RaSrMnWO6 in F-43m by r²SCAN+U shifted to the HSE06 gap => onset of direct absorption at 10 per μm 4.73 eV, direct absorption at 589 nm 0.00 per μm, efficiency of an ideal solar cell 0.5 μm thick by direct absorption 1.7 %